Ca2Sb2O7 [Imma], electrons
functional: r²SCAN + spin-orbit coupling
highest power factor over relaxation time (300 K): 2.4 ×10¹⁰ W/(m K² s)
highest power factor over relaxation time (600 K): 6.7 ×10¹⁰ W/(m K² s)
highest power factor over relaxation time (900 K): 12 ×10¹⁰ W/(m K² s)

Sr2(SeO4)F2 [C2/c], hole carriers
functional: HSE06 + spin-orbit coupling
highest power factor over relaxation time (300 K): 8.7 ×10¹⁰ W/(m K² s)
highest power factor over relaxation time (600 K): 14 ×10¹⁰ W/(m K² s)
highest power factor over relaxation time (900 K): 17 ×10¹⁰ W/(m K² s)

SrCa2Te3 [Immm], holes
functional: r²SCAN + spin-orbit coupling
highest power factor over relaxation time (300 K): 5.1 ×10¹⁰ W/(m K² s)
highest power factor over relaxation time (600 K): 14 ×10¹⁰ W/(m K² s)
highest power factor over relaxation time (900 K): 24 ×10¹⁰ W/(m K² s)

TbAgPb [P63mc], electron transport
functional: r²SCAN + spin-orbit coupling
remark: The undoped crystal's own electrons and holes change the coefficient by 10 μV/K or more up to 10²¹ per cm³ at 300 K, up to 10²¹ at 600 K and up to 10²¹ at 900 K, and the second set's often at heavier doping and lower temperature too. Those values hang on the overlap, and on giving electrons and holes the same relaxation time. r2SCAN can close a real gap. In the DFT code and without spin-orbit coupling, HSE06 gives these bands no gap
highest power factor over relaxation time (300 K): 2.1 ×10¹⁰ W/(m K² s)
highest power factor over relaxation time (600 K): 8.2 ×10¹⁰ W/(m K² s)
highest power factor over relaxation time (900 K): 15 ×10¹⁰ W/(m K² s)

ordered CdTe0.25Se0.25S0.5 [I-42m], hole carriers
functional: r²SCAN + spin-orbit coupling
remark: The undoped crystal's own electrons and holes change the coefficient by 10 μV/K or more up to 10¹⁸ per cm³ at 900 K, and the second set's often at heavier doping and lower temperature too. Those values hang on the gap, and on giving electrons and holes the same relaxation time. r2SCAN usually makes a gap too narrow. HSE06 gives these bands a gap of 1.44 eV
highest power factor over relaxation time (300 K): 7.4 ×10¹⁰ W/(m K² s)
highest power factor over relaxation time (600 K): 28 ×10¹⁰ W/(m K² s)
highest power factor over relaxation time (900 K): 50 ×10¹⁰ W/(m K² s)

LiGa [Fd-3m], electron transport
functional: r²SCAN + spin-orbit coupling
remark: The undoped crystal's own electrons and holes change the coefficient by 10 μV/K or more up to 10²¹ per cm³ at 300 K, up to 10²¹ at 600 K and up to 10²¹ at 900 K, and the second set's often at heavier doping and lower temperature too. Those values hang on the overlap, and on giving electrons and holes the same relaxation time. r2SCAN can close a real gap. HSE06 gives these bands no gap
highest power factor over relaxation time (300 K): 22 ×10¹⁰ W/(m K² s)
highest power factor over relaxation time (600 K): 62 ×10¹⁰ W/(m K² s)
highest power factor over relaxation time (900 K): 94 ×10¹⁰ W/(m K² s)

Sr4BiNTe [I4mm], electron transport
functional: HSE06 + spin-orbit coupling
highest power factor over relaxation time (with a coefficient of at least 100 microvolt per K, 600 K): 7.5 ×10¹⁰ W/(m K² s)
highest power factor over relaxation time (with a coefficient of at least 100 microvolt per K, 900 K): 16 ×10¹⁰ W/(m K² s)

ordered Mg0.5Cd0.5Se0.5S0.5 [P3m1], hole carriers
functional: r²SCAN + spin-orbit coupling
highest power factor over relaxation time (300 K): 5.3 ×10¹⁰ W/(m K² s)
highest power factor over relaxation time (600 K): 18 ×10¹⁰ W/(m K² s)
highest power factor over relaxation time (900 K): 33 ×10¹⁰ W/(m K² s)

Ca2HfS4 [Cmmm], electron transport
functional: r²SCAN + spin-orbit coupling
highest power factor over relaxation time (300 K): 9.1 ×10¹⁰ W/(m K² s)
highest power factor over relaxation time (600 K): 28 ×10¹⁰ W/(m K² s)
highest power factor over relaxation time (900 K): 47 ×10¹⁰ W/(m K² s)

SrCaMgAs2 [Cmc21], electron transport
functional: HSE06 + spin-orbit coupling
highest power factor over relaxation time (with a coefficient of at least 100 microvolt per K, 600 K): 10 ×10¹⁰ W/(m K² s)
highest power factor over relaxation time (with a coefficient of at least 100 microvolt per K, 900 K): 22 ×10¹⁰ W/(m K² s)

LiBeBO3 [P-1], hole carriers
functional: r²SCAN + spin-orbit coupling
remark: The holes are so heavy that they may hop rather than move in bands, which the calculation assumes
highest power factor over relaxation time (300 K): 19 ×10¹⁰ W/(m K² s)
highest power factor over relaxation time (600 K): 22 ×10¹⁰ W/(m K² s)
highest power factor over relaxation time (900 K): 21 ×10¹⁰ W/(m K² s)

SrInTaO5 [C2/c], hole carriers
functional: r²SCAN + spin-orbit coupling
highest power factor over relaxation time (300 K): 13 ×10¹⁰ W/(m K² s)
highest power factor over relaxation time (600 K): 21 ×10¹⁰ W/(m K² s)
highest power factor over relaxation time (900 K): 24 ×10¹⁰ W/(m K² s)

K2Zr(IO3)6 [R-3], hole carriers
functional: HSE06 + spin-orbit coupling
highest power factor over relaxation time (300 K): 6.7 ×10¹⁰ W/(m K² s)
highest power factor over relaxation time (600 K): 9.4 ×10¹⁰ W/(m K² s)
highest power factor over relaxation time (900 K): 10 ×10¹⁰ W/(m K² s)

SrLaCuTe2S [Cmcm], electrons
functional: r²SCAN + spin-orbit coupling
remark: The undoped crystal's own electrons and holes change the coefficient by 10 μV/K or more up to 10¹⁸ per cm³ at 900 K, and the second set's often at heavier doping and lower temperature too. Those values hang on the gap, and on giving electrons and holes the same relaxation time. r2SCAN usually makes a gap too narrow. HSE06 gives these bands a gap of 1.07 eV
highest power factor over relaxation time (300 K): 3.5 ×10¹⁰ W/(m K² s)
highest power factor over relaxation time (600 K): 9.5 ×10¹⁰ W/(m K² s)
highest power factor over relaxation time (900 K): 17 ×10¹⁰ W/(m K² s)

Pd3P2Se6S2 [P-3m1], electron transport
functional: r²SCAN + spin-orbit coupling
highest power factor over relaxation time (300 K): 13 ×10¹⁰ W/(m K² s)
highest power factor over relaxation time (600 K): 28 ×10¹⁰ W/(m K² s)
highest power factor over relaxation time (900 K): 39 ×10¹⁰ W/(m K² s)

BeCdGe2P4 [I-4], electron transport
functional: r²SCAN + spin-orbit coupling
highest power factor over relaxation time (with a coefficient of at least 100 microvolt per K, 300 K): 7.5 ×10¹⁰ W/(m K² s)